Within PBEsol, cubic SnP2 (No. 205) is found to have a unit cell volume of 249.4 Å³ and a number of atoms in the cell of 12. rhombohedral CdInAlO4 (No. 160) was studied in PBE+D4+U, where its cell volume (hexagonal axes) equals 260.8 Å³, its number of formula units Z equals 3 and its volume per atom equals 12.42 Å³. Within PBEsol, Zr5TiN6 (Pmmm) is found to have a unit cell volume (12 atoms) of 137.0 Å³. orthorhombic YPtSi (No. 62) was studied in r²SCAN, where its cell volume V equals 223.4 Å³ and its number of atoms in the cell equals 12. Within rigid-ion Morse (force field), orthorhombic Sn2GeSiO8 (No. 47) is found to have a volume of the unit cell of 125.3 Å³ and a number of formula units Z of 1. C15 YAl2 was studied in PET-OMAD-S (machine-learned potential), where its conventional cell volume (24 atoms) equals 474.5 Å³ and its volume per atom equals 19.77 Å³. orthorhombic C5HF4N (No. 62) was studied in r2SCAN+rVV10, where its unit cell volume equals 487.1 Å³, its number of formula units Z equals 4 and its volume per atom equals 11.07 Å³. Within PBEsol, Mg2As2S4BrCl (Cm) is found to have a volume of the conventional unit cell (20 atoms) of 422.8 Å³. Within r²SCAN, orthorhombic Cs2HgPb (No. 63) is found to have a volume of the unit cell (Z = 4) of 768.6 Å³. Within PBEsol, tetragonal SrPt2AlGe (No. 129) is found to have a volume of the unit cell of 193.0 Å³ and a number of atoms in the cell of 10. Within PBEsol, HfIrCoIn (Imm2) is found to have a cell volume (Z = 2) of 126.9 Å³. hexagonal Ba2Cu2I (No. 187) was studied in r2SCAN+rVV10, where its conventional cell volume equals 159.6 Å³, its number of formula units Z equals 1 and its volume per atom equals 31.91 Å³. Within r²SCAN, tetragonal KBaScMoO6 (No. 131) is found to have a unit cell volume of 265.2 Å³ and a number of atoms in the cell of 20. tetragonal Sr4Bi2O (No. 139) was studied in AM05, where its volume of the unit cell equals 437.1 Å³ and its number of atoms in the cell equals 14. Within PBE, KMgSb (P4/nmm) is found to have a cell volume (Z = 2) of 195.5 Å³ and a volume per atom of 32.59 Å³. Within SevenNet-0 (machine-learned potential), tetragonal RuNi6Al (No. 123) is found to have a unit cell volume (8 atoms) of 91.15 Å³ and a volume per atom of 11.39 Å³. Within BEEF-vdW, orthorhombic ErZrNi (No. 62) is found to have a volume of the unit cell (Z = 4) of 251.5 Å³. Within r²SCAN, monoclinic YIrAgAl5 (No. 12) is found to have a cell volume of 580.9 Å³ and a number of formula units Z of 4. tetragonal NaCuO (No. 123) was studied in PBE, where its volume of the unit cell equals 44.17 Å³ and its number of formula units Z equals 1. PdNiCuSn (Pmmm) was studied in r²SCAN, where its conventional cell volume (Z = 1) equals 56.71 Å³. Nb2SiSb3 (P-4m2) was studied in PBEsol, where its conventional cell volume (6 atoms) equals 119.0 Å³. tetragonal TiV3Mo8 (No. 115) was studied in PBEsol, where its unit cell volume equals 190.3 Å³ and its number of atoms in the cell equals 12. Within r²SCAN, MgRuAs (P4/nmm) is found to have a unit-cell volume of 101.8 Å³ and a number of formula units Z of 2. Within r²SCAN, orthorhombic Sc4C2Se (No. 63) is found to have a cell volume V of 451.4 Å³, a number of formula units Z of 4 and a volume per atom of 16.12 Å³.